With SevenNet-0 (machine-learned potential), we obtain for Ti₂W₃ in R3̄m a unit cell volume (hexagonal axes) of 240.9 Å³ and a number of formula units Z of 3.
Calculations on CsK₃Na₄Se₄ in P4̄3m with r²SCAN yield a cell volume V of 411.6 Å³, a number of formula units Z of 1 and a volume per atom of 34.30 Å³.
With r²SCAN, we obtain for CoGeZr in P4/nmm a unit cell volume of 93.54 Å³ and a number of atoms in the cell of 6.
Calculations on AlO₆Sb₂Sc in R3m with Hartree-Fock yield a unit cell volume (hexagonal axes) of 406.2 Å³ and a number of formula units Z of 3.
With r²SCAN, we obtain for AgCl₂CoCs₂I₄ in C2/m a cell volume (20 atoms) of 732.5 Å³.
With SevenNet-l3i5 (machine-learned potential), we obtain for Pd₄SbSn in P4mm a unit cell volume (Z = 1) of 109.1 Å³.
With PET-OMAD-S (machine-learned potential), we obtain for Hf₂PtRe in P4/mmm a unit cell volume (4 atoms) of 69.52 Å³ and a volume per atom of 17.38 Å³.
With PBEsol, we obtain for SrY3Pd4 in Cm (remark: doubtful: it relaxed to a cell whose proportions differ from the given one's by over 8%) a cell volume of 360.5 Å³ and a number of atoms in the cell of 16.
Calculations on OsSSb in P2₁/c with PBEsol yield a unit cell volume (Z = 4) of 219.9 Å³ and a volume per atom of 18.32 Å³.
With r2SCAN+rVV10, we obtain for Al₂Te₅Ti in Cmcm a volume of the conventional unit cell of 1056 Å³ and a number of formula units Z of 4.
With PBEsol, we obtain for LaY in P4/mmm (remark: doubtful) a unit cell volume of 65.62 Å³, a number of formula units Z of 1 and a volume per atom of 32.81 Å³.
With r2SCAN+rVV10, we obtain for SbP (antimony phosphide) in P2/m a cell volume V of 99.44 Å³ and a number of formula units Z of 2.